First-principles data

Q: What does r²SCAN give for Nb3FeB7 (space group Cmcm)?
A: The energy above the hull (EAH) is 22 meV per atom, the energy of cohesion is 6.77 eV/atom, the D(EF) is 0.24 per eV per atom, the unenhanced Sommerfeld coefficient γ is 6.4 mJ/(mol K²) and the ρ_calc is 6.85 g/cm3.

Task: estimate the r²SCAN result for Ti3NbC (space group C2/m).
Answer: energy above the hull (EAH) 98 meV per atom, energy of cohesion 5.97 eV/atom, D(EF) 0.82 per eV per atom, unenhanced Sommerfeld coefficient γ 9.65 mJ/(mol K²) and ρ_calc 5.53 g/cm3

Q: What does r²SCAN give for Sr₅In₅Si (space group P-6m2, hexagonal)?
A: The energy above the hull (EAH) is 145 meV per atom, the energy of cohesion is 2.76 eV/atom, the D(EF) is 0.43 per eV per atom, the unenhanced Sommerfeld coefficient γ is 11.2 mJ/(mol K²) and the ρ_calc is 4.92 g/cm3.

Q: What does r²SCAN give for La₄YAg₅ (space group P4/mmm, tetragonal)?
A: The energy above the hull (EAH) is 12 meV per atom, the energy of cohesion is 3.69 eV/atom, the D(EF) is 0.74 per eV per atom, the unenhanced Sommerfeld coefficient γ is 17.4 mJ/(mol K²) and the ρ_calc is 7.29 g/cm3.

Q: What does r²SCAN give for La₂Fe₂B₂C (space group C2/m, monoclinic)?
A: The energy above the hull (EAH) is 106 meV per atom, the energy of cohesion is 5.55 eV/atom, the D(EF) is 0.52 per eV per atom, the unenhanced Sommerfeld coefficient γ is 8.54 mJ/(mol K²) and the ρ_calc is 6.52 g/cm3.

Task: estimate the r²SCAN result for Ti₃Ta₂Mn₃ (space group Immm, orthorhombic).
Answer: energy above the hull (EAH) 64 meV per atom, energy of cohesion 4.99 eV/atom, D(EF) 1.05 per eV per atom, unenhanced Sommerfeld coefficient γ 19.76 mJ/(mol K²), ρ_calc 8.99 g/cm3 and spin-orbit-corrected formation energy per atom -0.038 eV/atom

Q: What does r²SCAN give for HfRu₄Ga₃ (space group Pmmm, orthorhombic)?
A: The energy above the hull (EAH) is 34 meV per atom, the energy of cohesion is 5.50 eV/atom, the D(EF) is 0.73 per eV per atom, the unenhanced Sommerfeld coefficient γ is 13.68 mJ/(mol K²), the ρ_calc is 11.48 g/cm3 and the spin-orbit-corrected formation energy per atom is -0.489 eV/atom.

Q: What does r²SCAN give for Sc₄CuGa₃ (space group Pmm2, orthorhombic)?
A: The energy above the hull (EAH) is 53 meV per atom, the energy of cohesion is 4.12 eV/atom, the D(EF) is 0.65 per eV per atom, the unenhanced Sommerfeld coefficient γ is 12.32 mJ/(mol K²) and the ρ_calc is 4.94 g/cm3.